DFT results

crystal  symmetry  functional  result
In2GaAlP4  Pm  PET-OMat-S (machine-learned potential)  volume of the conventional unit cell 188.5 Å³; number of atoms in the cell 8
Dy2Si2O7  C2/m  HSE12  volume of the conventional unit cell (Z = 2) 288.2 Å³; volume per atom 13.10 Å³
Ag2ScNpO6  P21/c  r2SCAN  volume of the conventional unit cell 257.4 Å³; number of atoms in the cell 20; volume per atom 12.87 Å³
rhombohedral Au$_{15}$Ca$_{2}$Sn$_{2}$  R-3m, No. 166  r2SCAN  volume of the conventional unit cell (hexagonal axes, Z = 3) 1153 Å³
tetragonal La$_{2}$O$_{4}$Pt  I4/mmm, No. 139  PET-OMat-S (machine-learned potential)  volume of the conventional unit cell (Z = 2) 216.0 Å³
cubic Ga$_{3}$Y  Pm-3m, No. 221  PET-OMat-S (machine-learned potential)  volume of the conventional unit cell (Z = 1) 79.11 Å³
KSrHgAs  F-43m  r2SCAN  volume of the conventional unit cell (Z = 4) 474.3 Å³
TiWCoAg  Pm  PBEsol  volume of the conventional unit cell (8 atoms) 117.0 Å³
Hf3CN2  Immm  OFR2  volume of the conventional unit cell 140.5 Å³; number of atoms in the cell 12
wurtzite beryllium telluride  P6$_{3}$mc, No. 186  SCAN  volume of the conventional unit cell (Z = 2) 89.79 Å³
hexagonal TaTe$_{4}$W  P-6m2, No. 187  rev-vdW-DF2  volume of the conventional unit cell 157.1 Å³; number of formula units Z 1
B2 NbRu  Pm-3m, No. 221  LDA  volume of the conventional unit cell 30.58 Å³; number of atoms in the cell 2
orthorhombic C$_{2}$GePb$_{3}$  C222$_{1}$, No. 20  PET-OMat-S (machine-learned potential)  volume of the conventional unit cell (Z = 4) 561.3 Å³; volume per atom 23.39 Å³
rhombohedral molybdenum diboride  -  PBEsol  volume of the conventional unit cell (hexagonal axes, Z = 6) 162.2 Å³
tetragonal Mo$_{3}$Nb$_{5}$  P4/mmm, No. 123  r2SCAN  volume of the conventional unit cell (Z = 1) 136.0 Å³; volume per atom 17.00 Å³
NiCu2Sn2  P-6m2  HSE12s  volume of the conventional unit cell (5 atoms) 81.84 Å³
monoclinic In$_{3}$La$_{2}$ScTe$_{6}$  Cm, No. 8  HSE06  volume of the conventional unit cell 861.5 Å³; number of formula units Z 2; volume per atom 35.90 Å³
cubic CaO$_{6}$Ra$_{2}$W  Fm-3m, No. 225  PET-MAD-S 1.6 (machine-learned potential)  volume of the conventional unit cell 629.0 Å³; number of atoms in the cell 40
trigonal AsISe  P3m1, No. 156  r2SCAN+D3(BJ)  volume of the conventional unit cell (Z = 1) 85.77 Å³
ZrTiO4  Pmc21  PBE  volume of the conventional unit cell 135.0 Å³; number of atoms in the cell 12
monoclinic Cu$_{3}$ISe$_{48}$Ti$_{24}$Zn  Pm, No. 6  r2SCAN+rVV10  volume of the conventional unit cell 1854 Å³; number of formula units Z 1; volume per atom 24.08 Å³
Cd4SSe3  P3m1  r2SCAN+D3(BJ)  volume of the conventional unit cell (8 atoms) 220.2 Å³; volume per atom 27.52 Å³
rhombohedral Ba$_{2}$LaO$_{6}$Ta  R-3, No. 148  r2SCAN  volume of the conventional unit cell (hexagonal axes, 30 atoms) 485.9 Å³
rhombohedral PbSeTeZn  R3m, No. 160  r2SCAN+rVV10+SOC  volume of the conventional unit cell (hexagonal axes, Z = 3) 380.0 Å³; volume per atom 31.67 Å³
MgPdCuGe  F-43m  PBEsol  volume of the conventional unit cell (16 atoms) 232.6 Å³
orthorhombic CaN$_{3}$SiTi$_{3}$V  Cmcm, No. 63  r2SCAN  volume of the conventional unit cell (36 atoms) 479.9 Å³
NiCu  I41/amd  r2SCAN  volume of the conventional unit cell 86.91 Å³; number of atoms in the cell 8
monoclinic diindium trioxide  C2/m, No. 12  r2SCAN  volume of the conventional unit cell 369.5 Å³; number of formula units Z 6; volume per atom 12.32 Å³
CdS  P63mc  PW91  volume of the conventional unit cell 210.5 Å³; number of atoms in the cell 8
orthorhombic MgSc$_{3}$Zn  Cmcm, No. 63  PET-OMat-S (machine-learned potential)  volume of the conventional unit cell 433.8 Å³; number of formula units Z 4
trigonal AcAlGaH  P3m1, No. 156  r2SCAN  volume of the conventional unit cell 81.04 Å³; number of formula units Z 1; volume per atom 20.26 Å³
rhombohedral Hf$_{3}$S$_{5}$Se  R3, No. 146  PET-OMat-S+D3(BJ) (machine-learned potential)  volume of the conventional unit cell (hexagonal axes) 596.3 Å³; number of atoms in the cell 27